With optB88-vdW, we obtain for BiCuCaTe3 (P21/m) (remark: doubtful) a hole effective mass m_h* harmonically averaged over directions of 0.645 m0.

Calculations on interstitial selenium in HgMg3Se4 (P-43m) (growth conditions giving the lowest defect formation energy) with r2SCAN+rVV10 with HSE06 band edges yield an E_form (E_F at midgap) of 1.50 eV.

With HISS, we obtain for RhSn2 (Fm-3m) (-2% biaxial strain in the (001) plane) (remark: without LO-TO splitting) a highest-frequency Γ mode without LO–TO splitting of 181 cm⁻¹.

Calculations on amorphous Ta86Ti8Ga6 oxide with r2SCAN with HSE06's shift (remark: a learned potential made the glass) yield a calculated Tauc gap of 4.594 eV and a n(633 nm) of 2.068.

Calculations on Th3CrLu2O12 (Cm) with r2SCAN meta-GGA yield an E_f of -3.46 eV per atom.

Calculations on Al2In3PSb4 (R3m) (+3% (0001) biaxial strain) with PET-OMat-S (machine-learned potential) yield a lowest q = 0 optical phonon frequency ν_opt (minus sign if imaginary) of 25.36 cm⁻¹.

With r2SCAN meta-GGA, we obtain for Sn2AgMgSr (I-4m2) an average Bader charge of Sr of 1.41 e, an average Bader charge of Mg of 1.50 e, an average Bader charge of Ag of -0.55 e and an average Bader charge of Sn of -1.18 e.

Calculations on In2CuPd3Mn2 (R3m) with r2SCAN meta-GGA yield a maximum on-site magnetic moment of 4.17 μ_B, a spontaneous magnetization of 0.81 T, a Fermi-level spin polarization magnitude of 6 % and an energy by which FM order is favored over the best competing order of 16 meV per magnetic atom.